Compound; Symmetry; Functional; Calculated band gap [eV]
Sc2Ir3Si; P63/mmc, hexagonal; DFT-r2SCAN; 0.0